trigonal Rb<sub>3</sub>NaMn<sub>2</sub>Cl<sub>8</sub> in P-3m1 by r²SCAN+U+rVV10 shifted to the HSE06 gap -> RI (long-wavelength limit) 1.62, high-frequency dielectric constant 2.61, index of refraction at 589 nm 1.64, double refraction at long wavelengths 0.032, optical anisotropy Δn (589 nm) 0.034, V<sub>d</sub> 44
SnBr2 in Pnma by r²SCAN+rVV10 shifted to the HSE06 gap -> RI (long-wavelength limit) 2.38, high-frequency dielectric constant 5.65, index of refraction at 589 nm 2.53, double refraction at long wavelengths 0.102, optical anisotropy Δn (589 nm) 0.123, V<sub>d</sub> 11
BaSrNiF6 in P-31c by r²SCAN+U shifted to the HSE06 gap -> RI (long-wavelength limit) 1.46, high-frequency dielectric constant 2.13, index of refraction at 589 nm 1.47, double refraction at long wavelengths 0.012, optical anisotropy Δn (589 nm) 0.013, V<sub>d</sub> 82
tetragonal Li<sub>3</sub>CrO<sub>4</sub>Cl in P4/nmm by r²SCAN shifted to the HSE06 gap -> RI (long-wavelength limit) 1.96, high-frequency dielectric constant 3.85, index of refraction at 589 nm 2.03, double refraction at long wavelengths 0.056, optical anisotropy Δn (589 nm) 0.060, V<sub>d</sub> 19
CsUNpO6 in Imma by r²SCAN shifted to the HSE06 gap -> RI (long-wavelength limit) 1.98, high-frequency dielectric constant 3.94, index of refraction at 589 nm 2.05, double refraction at long wavelengths 0.049, optical anisotropy Δn (589 nm) 0.057, V<sub>d</sub> 19
monoclinic NaMoF<sub>4</sub> in P2<sub>1</sub>/c by r²SCAN+U shifted to the HSE06 gap -> RI (long-wavelength limit) 1.54, high-frequency dielectric constant 2.36, index of refraction at 589 nm 1.55, double refraction at long wavelengths 0.024, optical anisotropy Δn (589 nm) 0.024, V<sub>d</sub> 48
C6H3N2SBr in P-1 by r²SCAN+rVV10 shifted to the HSE06 gap -> RI (long-wavelength limit) 2.00, high-frequency dielectric constant 4.00, index of refraction at 589 nm 2.11, double refraction at long wavelengths 0.619, optical anisotropy Δn (589 nm) 0.745, V<sub>d</sub> 11
CrSnS3 in R-3 by r²SCAN+rVV10 shifted to the HSE06 gap -> RI (long-wavelength limit) 3.11, high-frequency dielectric constant 9.68, index of refraction at 589 nm 3.75, double refraction at long wavelengths 0.048, optical anisotropy Δn (589 nm) 0.188, direct absorption onset at α = 1 μm⁻¹ 1.54 eV
monoclinic Cs<sub>2</sub>KNaH<sub>4</sub> in P2/m by r²SCAN shifted to the HSE06 gap -> RI (long-wavelength limit) 1.69, high-frequency dielectric constant 2.86, index of refraction at 589 nm 1.75, double refraction at long wavelengths 0.009, optical anisotropy Δn (589 nm) 0.010, V<sub>d</sub> 14
tetragonal Ta<sub>2</sub>Ir<sub>2</sub>AlSb in I-42d by r²SCAN shifted to the HSE06 gap -> RI (long-wavelength limit) 3.95, high-frequency dielectric constant 15.6, index of refraction at 589 nm 4.92, double refraction at long wavelengths 0.002, optical anisotropy Δn (589 nm) 0.199, direct absorption onset at α = 1 μm⁻¹ 1.62 eV
orthorhombic BaCa<sub>2</sub>ZnS<sub>4</sub> in Cmcm by r²SCAN shifted to the HSE06 gap -> RI (long-wavelength limit) 2.18, high-frequency dielectric constant 4.76, index of refraction at 589 nm 2.27, double refraction at long wavelengths 0.033, optical anisotropy Δn (589 nm) 0.037, V<sub>d</sub> 19
tetragonal CsKCa<sub>2</sub>Sb<sub>2</sub> in P4mm by r²SCAN+rVV10 shifted to the HSE06 gap -> RI (long-wavelength limit) 2.44, high-frequency dielectric constant 5.96, index of refraction at 589 nm 2.85, double refraction at long wavelengths 0.006, optical anisotropy Δn (589 nm) 0.024, direct absorption onset at α = 1 μm⁻¹ 2.43 eV
monoclinic NiSn<sub>3</sub>F<sub>9</sub> in Cc by r²SCAN+U shifted to the HSE06 gap -> RI (long-wavelength limit) 1.89, high-frequency dielectric constant 3.56, double refraction at long wavelengths 0.295, optical anisotropy Δn (589 nm) 1.760, direct absorption onset at α = 1 μm⁻¹ 1.62 eV
monoclinic Fe<sub>2</sub>O(PO<sub>4</sub>) in C2/c by r²SCAN+U shifted to the HSE06 gap -> RI (long-wavelength limit) 2.49, high-frequency dielectric constant 6.20, index of refraction at 589 nm 1.67, double refraction at long wavelengths 0.787, optical anisotropy Δn (589 nm) 0.639, direct absorption onset at α = 1 μm⁻¹ 0.97 eV
scheelite-type LuVO4 in I41/a by r²SCAN shifted to the HSE06 gap -> RI (long-wavelength limit) 2.22, high-frequency dielectric constant 4.92, index of refraction at 589 nm 2.29, double refraction at long wavelengths 0.135, optical anisotropy Δn (589 nm) 0.151, V<sub>d</sub> 24
monoclinic Tl2Pb2USe6 in C2/m by r²SCAN shifted to the HSE06 gap with spin–orbit coupling -> RI (long-wavelength limit) 3.02, high-frequency dielectric constant 9.09, index of refraction at 589 nm 3.58, double refraction at long wavelengths 0.276, optical anisotropy Δn (589 nm) 0.505, direct absorption onset at α = 1 μm⁻¹ 1.75 eV
monoclinic BaSb<sub>2</sub>O<sub>4</sub> in C2/m by r²SCAN+rVV10 shifted to the HSE06 gap -> RI (long-wavelength limit) 1.95, high-frequency dielectric constant 3.79, index of refraction at 589 nm 2.01, double refraction at long wavelengths 0.097, optical anisotropy Δn (589 nm) 0.113, V<sub>d</sub> 22
RbCoScS3 in P21/m by r²SCAN shifted to the HSE06 gap -> RI (long-wavelength limit) 2.20, high-frequency dielectric constant 4.82, index of refraction at 589 nm 2.35, double refraction at long wavelengths 0.263, optical anisotropy Δn (589 nm) 0.396, direct absorption onset at α = 1 μm⁻¹ 2.74 eV
Cs2Au2SnS4 in Fddd by r²SCAN+rVV10 shifted to the HSE06 gap -> RI (long-wavelength limit) 2.25, high-frequency dielectric constant 5.04, index of refraction at 589 nm 2.37, double refraction at long wavelengths 0.106, optical anisotropy Δn (589 nm) 0.131, V<sub>d</sub> 13
monoclinic PdBr<sub>3</sub> in C2/c by r²SCAN+rVV10 shifted to the HSE06 gap -> RI (long-wavelength limit) 3.75, high-frequency dielectric constant 14.0, index of refraction at 589 nm 3.24, double refraction at long wavelengths 1.045, optical anisotropy Δn (589 nm) 0.850, direct absorption onset at α = 1 μm⁻¹ 1.34 eV
trigonal CeCr(PO<sub>4</sub>)<sub>2</sub> in P-3 by r²SCAN+U shifted to the HSE06 gap -> RI (long-wavelength limit) 1.75, high-frequency dielectric constant 3.06, index of refraction at 589 nm 1.77, double refraction at long wavelengths 0.025, optical anisotropy Δn (589 nm) 0.026, V<sub>d</sub> 66
tetragonal FrMg<sub>4</sub>Sb<sub>3</sub> in P4/mmm by r²SCAN+rVV10 shifted to the HSE06 gap -> RI (long-wavelength limit) 2.88, high-frequency dielectric constant 8.27, index of refraction at 589 nm 3.35, double refraction at long wavelengths 0.007, optical anisotropy Δn (589 nm) 0.012, direct absorption onset at α = 1 μm⁻¹ 2.37 eV
triclinic Fe<sub>11</sub>O<sub>12</sub> in P-1 by r²SCAN+U shifted to the HSE06 gap -> RI (long-wavelength limit) 2.31, high-frequency dielectric constant 5.34, index of refraction at 589 nm 2.42, double refraction at long wavelengths 0.137, optical anisotropy Δn (589 nm) 0.542, direct absorption onset at α = 1 μm⁻¹ 1.86 eV
cubic Ra<sub>2</sub>CdReO<sub>6</sub> in Fm-3m by r²SCAN shifted to the HSE06 gap -> RI (long-wavelength limit) 2.91, high-frequency dielectric constant 8.45, direct absorption onset at α = 1 μm⁻¹ 1.37 eV, computed optical absorption onset relative to E<sub>g</sub> 0.10 eV, direct absorption onset at α = 10 μm⁻¹ 1.37 eV